DFT results

r²SCAN predicts that bct erbium rhodium boride has a volume-normalised absorption cross-section of a small spherical particle in water over 400–700 nm of 14 μm²/μm³ and a volume-normalised absorption cross-section of a small spherical particle in water over 700–1350 nm of 5.6 μm²/μm³.
r²SCAN gives Ag<sub>6</sub>MgZn<sub>6</sub> in Immm a volume-normalised absorption cross-section of a small spherical particle in water over 400–700 nm of 11 μm²/μm³ and a volume-normalised absorption cross-section of a small spherical particle in water over 700–1350 nm of 2.9 μm²/μm³.
r²SCAN gives LaRuGa6 in P4/mmm a volume-normalised absorption cross-section of a small spherical particle in water over 400–700 nm of 15 μm²/μm³ and a volume-normalised absorption cross-section of a small spherical particle in water over 700–1350 nm of 5.7 μm²/μm³.
r²SCAN gives IrPdSi in Pnma a volume-normalised absorption cross-section of a small spherical particle in water over 400–700 nm of 16 μm²/μm³ and a volume-normalised absorption cross-section of a small spherical particle in water over 700–1350 nm of 5.4 μm²/μm³.
r²SCAN predicts that Ag<sub>8</sub>Mg<sub>3</sub>Sr<sub>3</sub> in Immm has a volume-normalised absorption cross-section of a small spherical particle in water over 400–700 nm of 26 μm²/μm³ and a volume-normalised absorption cross-section of a small spherical particle in water over 700–1350 nm of 3.1 μm²/μm³.
r²SCAN predicts that AgBi<sub>3</sub>Zr<sub>5</sub> in P6<sub>3</sub>/mcm has a volume-normalised absorption cross-section of a small spherical particle in water over 400–700 nm of 15 μm²/μm³ and a volume-normalised absorption cross-section of a small spherical particle in water over 700–1350 nm of 5.4 μm²/μm³.
r²SCAN gives Ca<sub>8</sub>Ir<sub>2</sub>Sr in C2/m a volume-normalised absorption cross-section of a small spherical particle in water over 400–700 nm of 40 μm²/μm³ and a volume-normalised absorption cross-section of a small spherical particle in water over 700–1350 nm of 8.2 μm²/μm³.
r²SCAN predicts that BaInIr in C2/m has a volume-normalised absorption cross-section of a small spherical particle in water over 400–700 nm of 18 μm²/μm³ and a volume-normalised absorption cross-section of a small spherical particle in water over 700–1350 nm of 7.1 μm²/μm³.
r2SCAN+rVV10 predicts that CuSe<sub>6</sub>Te<sub>2</sub>Tl<sub>3</sub> in C2/m has a volume-normalised absorption cross-section of a small spherical particle in water over 400–700 nm of 12 μm²/μm³ and a volume-normalised absorption cross-section of a small spherical particle in water over 700–1350 nm of 2.8 μm²/μm³.
r²SCAN gives Mg<sub>2</sub>Pt<sub>3</sub>Zr in P-3m1 a volume-normalised absorption cross-section of a small spherical particle in water over 400–700 nm of 27 μm²/μm³ and a volume-normalised absorption cross-section of a small spherical particle in water over 700–1350 nm of 3.9 μm²/μm³.
r²SCAN gives LaZr4Zn5 in P4/mmm a volume-normalised absorption cross-section of a small spherical particle in water over 400–700 nm of 13 μm²/μm³ and a volume-normalised absorption cross-section of a small spherical particle in water over 700–1350 nm of 4.7 μm²/μm³.
r2SCAN+rVV10 predicts that AuIn<sub>2</sub>Te in R-3m has a volume-normalised absorption cross-section of a small spherical particle in water over 400–700 nm of 15 μm²/μm³ and a volume-normalised absorption cross-section of a small spherical particle in water over 700–1350 nm of 3.5 μm²/μm³.
r²SCAN predicts that BaAgAu4 in F-43m has a volume-normalised absorption cross-section of a small spherical particle in water over 400–700 nm of 26 μm²/μm³ and a volume-normalised absorption cross-section of a small spherical particle in water over 700–1350 nm of 4.9 μm²/μm³.
r²SCAN gives GeInNi<sub>2</sub> in P2<sub>1</sub>/m a volume-normalised absorption cross-section of a small spherical particle in water over 400–700 nm of 16 μm²/μm³ and a volume-normalised absorption cross-section of a small spherical particle in water over 700–1350 nm of 5.5 μm²/μm³.
r²SCAN gives Ga<sub>2</sub>PtRhSr in P4/nmm a volume-normalised absorption cross-section of a small spherical particle in water over 400–700 nm of 22 μm²/μm³ and a volume-normalised absorption cross-section of a small spherical particle in water over 700–1350 nm of 5.3 μm²/μm³.
r²SCAN gives AlPdTiZn in F-43m a volume-normalised absorption cross-section of a small spherical particle in water over 400–700 nm of 14 μm²/μm³ and a volume-normalised absorption cross-section of a small spherical particle in water over 700–1350 nm of 5.5 μm²/μm³.
r²SCAN gives BiMgPd<sub>14</sub> in P4/mmm a volume-normalised absorption cross-section of a small spherical particle in water over 400–700 nm of 17 μm²/μm³ and a volume-normalised absorption cross-section of a small spherical particle in water over 700–1350 nm of 3.7 μm²/μm³.
r²SCAN gives BaGeNiSn<sub>2</sub> in I4mm a volume-normalised absorption cross-section of a small spherical particle in water over 400–700 nm of 15 μm²/μm³ and a volume-normalised absorption cross-section of a small spherical particle in water over 700–1350 nm of 5.1 μm²/μm³.
r2SCAN+rVV10 gives AsSbSr in P2<sub>1</sub>/m a volume-normalised absorption cross-section of a small spherical particle in water over 400–700 nm of 18 μm²/μm³ and a volume-normalised absorption cross-section of a small spherical particle in water over 700–1350 nm of 3.5 μm²/μm³.
r²SCAN gives C<sub>2</sub>GaMo<sub>4</sub>Sn in P-6m2 a volume-normalised absorption cross-section of a small spherical particle in water over 400–700 nm of 14 μm²/μm³ and a volume-normalised absorption cross-section of a small spherical particle in water over 700–1350 nm of 4.5 μm²/μm³.
r²SCAN gives Co<sub>2</sub>Ga<sub>3</sub>Zr in P6/mmm a volume-normalised absorption cross-section of a small spherical particle in water over 400–700 nm of 14 μm²/μm³ and a volume-normalised absorption cross-section of a small spherical particle in water over 700–1350 nm of 4.9 μm²/μm³.
r²SCAN predicts that CaMgY<sub>2</sub> in P4mm has a volume-normalised absorption cross-section of a small spherical particle in water over 400–700 nm of 26 μm²/μm³ and a volume-normalised absorption cross-section of a small spherical particle in water over 700–1350 nm of 6.9 μm²/μm³.
r²SCAN gives Ba<sub>2</sub>PdPt<sub>3</sub>Sb<sub>4</sub> in P-4m2 a volume-normalised absorption cross-section of a small spherical particle in water over 400–700 nm of 23 μm²/μm³ and a volume-normalised absorption cross-section of a small spherical particle in water over 700–1350 nm of 7.9 μm²/μm³.
r²SCAN gives Ca<sub>2</sub>Ge<sub>2</sub>Pd<sub>5</sub>Sn in P4/mbm a volume-normalised absorption cross-section of a small spherical particle in water over 400–700 nm of 26 μm²/μm³ and a volume-normalised absorption cross-section of a small spherical particle in water over 700–1350 nm of 5.7 μm²/μm³.